Calculated properties

C$_{7}$H$_{8}$Cl$_{2}$O$_{4}$ in C2, #5, pressurized to 2 GPa; DFT (LDA) (remark: doubtful); electron effective mass m* 4.52 m₀
C5H5FAtN in P21/m; rVV10 (remark: doubtful); electron effective mass m* 1.82 m₀
Mn$_{3}$(PO$_{4}$)$_{2}$ in P2$_{1}$/c, #14; r²SCAN+U; electron effective mass m* 0.47 m₀
RbInH$_{2}$ in Pnma, #62; DFT (r2SCAN); electron effective mass m* 0.26 m₀